Simulation summary

r2SCAN-L predicts that ZrTiW2Si2 (P4mm) has a unit cell volume of 99.16 Å³ and a number of formula units Z of 1.

r2SCAN+SOC predicts that TiHf2Nb3C3 (R3) has a unit cell volume (hexagonal axes) of 393.3 Å³ and a number of formula units Z of 3.

DFT (PBEsol) gives Cu6Hf2TaAs6 (P-31m) a unit cell volume of 246.4 Å³, a number of formula units Z of 1 and a volume per atom of 16.42 Å³.

r2SCAN meta-GGA gives SrInNb2O6 (Fm-3m) a unit cell volume of 526.8 Å³, a number of atoms in the cell of 40 and a volume per atom of 13.17 Å³.